Simulation summary

Crystal & Symmetry & Method & Unscreened Drude plasma frequency ħω_p [eV] & Lowest plasmon energy ħω_pl [eV] & Solar absorptance at zero transmittance [%] & Visible light transmittance of a 10 nm film [%] & avg. Im ε_inter for λ from 800 to 2500 nm \\
\hline
Y3BBi & Pm-3m & r²SCAN+rVV10 & 3.44 & 13.80 & 53 & 35 & 17 \\